Calculated properties

hybrid DFT (HSE06) gives Ca2ScTaO6 (P21/c) a bulk modulus in HSE06 of 168 GPa, a shear modulus in HSE06 of 99 GPa and a Young's modulus in HSE06 of 249 GPa.
HSE06+D3 gives half-Heusler hafnium nickel tin (F-43m) a bulk modulus in HSE06 of 152 GPa, a shear modulus in HSE06 of 97 GPa, a Young's modulus in HSE06 of 239 GPa, a ratio of bulk to shear modulus of 1.57 and a shear modulus of the softest plane and direction of 90.6 GPa. In experiments on it, the shear modulus is 65.9 GPa (half-Heusler, isotropic polycrystal, printed as c44, RUS) and the Young's modulus is 161.1 GPa (half-Heusler, polycrystal, hot-pressed, RUS).